Computed values

Task: estimate the r2SCAN meta-GGA result for tetragonal SrNbO3.
Answer: unit cell volume (Z = 4) 261.9 Å³

Task: estimate the DFT (PBEsol) result for ScIrCoSn (space group F-43m).
Answer: unit cell volume (16 atoms) 249.2 Å³ and volume per atom 15.58 Å³